DFT results

Task: estimate the r²SCAN+U+rVV10 result for Ca2YbCu2O4Br2 in I4/mmm.
Answer: principal component of the electric field gradient at the bromine site -2.54 ×10²¹ V/m², EFG asymmetry parameter η at the Br site 0.03, abs(C_Q) for Br 19.0 MHz and highest Br NQR frequency 9.48 MHz

Q: What does r²SCAN give for monoclinic SrBi2Mo4O16 in C2/c?
A: The average Bader volume per Sr atom is 18.0 Å3, the average Bader volume per Bi atom is 16.5 Å3, the average Bader volume per Mo atom is 9.8 Å3 and the average Bader volume per O atom is 14.4 Å3.

Q: What does r²SCAN give for NaO2 in Pnnm?
A: The abs(C_Q) for O is 16.0 MHz and the highest O NQR frequency is 4.36 MHz.

Task: estimate the r²SCAN+rVV10 with HSE06 band edges result for a F_Te center in tetragonal BaPdTe in I41md.
Answer: number of singly occupied orbitals in the +1 charge state 0.00 and number of singly occupied orbitals in the 0 charge state 1

Task: estimate the r²SCAN result for tetragonal La2RuAgC in P4/mmm.
Answer: elastic stiffness constant C11 167 GPa, elastic stiffness constant C12 39.0 GPa, elastic stiffness constant C13 40.3 GPa, elastic stiffness constant C33 324 GPa, elastic stiffness constant C44 17.6 GPa and elastic stiffness constant C66 25.1 GPa

Q: What does r²SCAN with HSE06 band edges give for In on Li's site in ferroelectric LiNbO3 in R3c (remark: further charges may be stable)?
A: The (2+/+) double donor level above the valence band is 4.43 eV and the (2+/+) double donor level below the conduction band is 0.60 eV.

Task: estimate the r²SCAN result for the (110) surface of Bi13O20 in I23 (ending in half a plane of Bi over 3 O).
Answer: surface energy per unit area 0.5 J m-2

Task: estimate the MACE-MPA-0 (machine-learned potential) result for monoclinic TiAlTa2O8 in P2.
Answer: lowest Γ-point phonon frequency excluding acoustic modes (imaginary reported as negative) 82.07 cm⁻¹

Task: estimate the r²SCAN result for ScFeC in C2/m.
Answer: first-neighbor distance r(Fe–C) 1.91 Å and first-neighbor distance r(Sc–C) 2.41 Å

Task: estimate the DFT-LDA result for orthorhombic Sm4GaSbS9 in Aea2.
Answer: formation energy per atom -1.6 eV/atom

Task: estimate the r²SCAN result for rhombohedral YPdPtZn in R3m.
Answer: bandwidth of hyperbolic dispersion 0.00 eV and interband ε_2 averaged over 800–2500 nm 48

Q: What does GGA-PBEsol give for cubic Sr3PBr3 in Pm-3m?
A: The B_0 is 34 GPa.

Task: estimate the PBEsol+DMFT result for tetragonal Co5Ni in P4/mmm (fixed Rh5Ni cell).
Answer: maximum PM-phase persistent d-shell moment 1.586 μ_B and largest unscreened (instantaneous) d-shell local moment 1.876 μ_B

Q: What does HSE give for hexagonal MnGa2Al6 in P-62m?
A: The B_0 is 93 GPa.

Q: What does r²SCAN give for Hf2Nb4C3As3 in C2/c?
A: The DOS at E_F with SOC is 0.25 per eV per atom.

Task: estimate the r²SCAN+rVV10 result for Ti2AlC(0001) (P63/mmc) deposited on Zr3Ge(110) (P42/n).
Answer: interfacial work of separation 3.59 J m-2, shortest interatomic distance across the interface 2.75 Å and work function difference (Ti2AlC minus Zr3Ge) 0.60 eV

Q: What does r²SCAN shifted to the HSE06 gap give for scolecite (CaAl2Si3O10·3H2O)?
A: The refractive index n (λ → ∞) is 1.50, the high-frequency dielectric constant is 2.26, the refractive index at a wavelength of 589 nm is 1.51, the Δn(λ → ∞) is 0.015, the Δn at 589 nm is 0.016 and the Abbe value is 80.
In experiments on CaAl2Si3O10·3H2O (Cc), the refractive index is 1.519 (scolecite, single crystal, at 589 nm) and the size of the birefringence is 0.007 (scolecite, mean value).

Task: estimate the MS1 result for rhombohedral ordered CdS0.5Se0.5 in R3m (+1.5% isotropic strain within the (0001) plane).
Answer: calculated minimum direct band gap 1.101 eV

Task: estimate the HSE result for monoclinic Rb3NpPu2S6 in C2/m.
Answer: calculated band gap 1.7 eV

Task: estimate the r²SCAN+rVV10 with HSE06 band edges result for a Pb_Te center in B1 PbTe.
Answer: number of singly occupied orbitals in the +4 charge state 0.00, number of singly occupied orbitals in the 0 charge state 0.00, number of singly occupied orbitals in the -1 charge state 1 and number of singly occupied orbitals in the -2 charge state 0.00

Q: What does r²SCAN give for orthorhombic ZrWMo (112) in Imma?
A: The surface energy per unit area is 3.0 J m-2.

Q: What does r²SCAN give for trigonal TaNiP8 (10-10) in P-31c (TaP4-terminated, with 2 P beneath)?
A: The displacement of surface tantalum atoms away from the middle of the slab is -0.24 Å.

Task: estimate the r²SCAN+rVV10 result for Fm-3m TaC(100) on P42/mnm MgF2(110).
Answer: shortest interatomic distance across the interface 2.25 Å and potential step due to the interface dipole 0.0680 eV

Task: estimate the r²SCAN, against HSE06's band edges result for a Cl_i center in rhombohedral ordered ZnSe0.75S0.25 in R3m.
Answer: energy of the defect's acceptor level (E_VBM = 0) 1.39 eV and depth of the deepest CTL from the closest band edge 1.08 eV